Within PET-OMat-S (machine-learned potential), hexagonal nickel sulphide is found to have a cell volume (Z = 2) of 53.32 Å³.
Within PBEsol, MgCuAs in P6_3mc is found to have a volume of the unit cell of 96.79 Å³ and a number of atoms in the cell of 6.
In3GaSe3S in Cm was studied in r²SCAN+D3(BJ), where its volume of the unit cell equals 440.0 Å³, its number of formula units Z equals 2 and its volume per atom equals 27.50 Å³.
Co5CuSn2 in Pmm2 was studied in PBE, where its volume of the conventional unit cell equals 106.3 Å³ and its number of formula units Z equals 1.
K3Ce2ZrSe6 in C2/m was studied in r²SCAN+rVV10, where its unit-cell volume equals 704.2 Å³ and its number of formula units Z equals 2.
CsRbSn2Br6 in R32 was studied in HSE06, where its conventional cell volume (hexagonal axes) equals 1176 Å³ and its number of formula units Z equals 3.
Within r²SCAN+rVV10, Ag3ScZrTe5 in C2/m is found to have a volume of the unit cell (80 atoms) of 2193 Å³.
Within PET-OMat-S (machine-learned potential), K2Na2GeO4 in C2/m is found to have a unit cell volume (18 atoms) of 275.3 Å³.
Cs3RbOCl2 in Immm was studied in HSE06, where its cell volume V (14 atoms) equals 555.6 Å³.
CaPbZr2O6 in Pmm2 was studied in MACE-MPA-0 (machine-learned potential), where its unit-cell volume (10 atoms) equals 150.4 Å³.
Within r2SCAN, ScPtP in Pnma is found to have a conventional cell volume (Z = 4) of 189.5 Å³.
Within r²SCAN+rVV10, ZnBeTe2 in I-42d is found to have a unit cell volume of 401.1 Å³ and a number of formula units Z of 4.
Within r2SCAN, TiFeB in P-62m is found to have a conventional cell volume of 90.63 Å³ and a number of formula units Z of 3.
Within rigid-ion Morse (force field), Ruddlesden-Popper Sr3Fe2O6 (remark: not the ground state) is found to have a unit cell volume (Z = 2) of 306.8 Å³.
NaGeNbO5 in P21/c was studied in r2SCAN, where its unit-cell volume equals 412.2 Å³, its number of formula units Z equals 4 and its volume per atom equals 12.88 Å³.
Within r²SCAN+U, NiMnF4 in C2/c is found to have a cell volume V of 273.8 Å³ and a number of atoms in the cell of 24.
layered lithium niobite was studied in LDA, where its volume of the conventional unit cell equals 72.96 Å³ and its number of formula units Z equals 2.
Ba3CeRuO6 in R-3c was studied in r2SCAN, where its unit cell volume (hexagonal axes, Z = 6) equals 1080 Å³.
BaHSBr in P6_3mc was studied in r²SCAN+rVV10, where its unit cell volume equals 231.6 Å³, its number of atoms in the cell equals 8 and its volume per atom equals 28.95 Å³.
Within PBEsol, MgPdF6 in R-3 is found to have a conventional cell volume (hexagonal axes, Z = 3) of 293.8 Å³.
Ru2O5 in C2/c was studied in r2SCAN, where its unit cell volume (Z = 4) equals 296.0 Å³.
Within r²SCAN+U, CsFeO2 in Ima2 is found to have a conventional cell volume of 297.3 Å³ and a number of formula units Z of 4.
Within HSE06, Pd2Pt2Ge in Pm is found to have a unit-cell volume (Z = 1) of 79.25 Å³.
Within PBE, GdNiZn in Pnma is found to have a cell volume (Z = 4) of 219.4 Å³ and a volume per atom of 18.28 Å³.
CoNi2RhAl4 in P4/mmm was studied in PET-OMat-S (machine-learned potential), where its cell volume V equals 98.93 Å³ and its number of formula units Z equals 1.
Within HSE06, Ru2Mo2Si3Ge in P4mm is found to have a cell volume V of 106.1 Å³ and a number of formula units Z of 1.
Sn4Ge2Se3Te3 in P2/m was studied in LDA, where its conventional cell volume equals 318.2 Å³ and its number of formula units Z equals 1.
copper indium phosphorus selenide (CuInP2Se6) in P-31c was studied in r²SCAN+rVV10, where its unit cell volume (20 atoms) equals 468.0 Å³.
Ti5V in P-62m was studied in SevenNet-0 (machine-learned potential), where its unit cell volume equals 100.8 Å³ and its number of formula units Z equals 1.
Within MACE-MPA-0 (machine-learned potential), Ta4CN3 in P2/m is found to have a unit-cell volume (Z = 1) of 86.66 Å³.
Within rev-vdW-DF2, ScZrRh2 in Fm-3m is found to have a unit cell volume of 272.9 Å³, a number of formula units Z of 4 and a volume per atom of 17.06 Å³.
Within r2SCAN, cubic barium zirconium oxide in Pm-3m is found to have a volume of the conventional unit cell of 74.36 Å³ and a number of formula units Z of 1.